Task: estimate the PBE linear response, Monte Carlo result for MnCoIrGe (F-43m, no. 216) (transition: Curie).
Answer: T_C (linear response) 943 K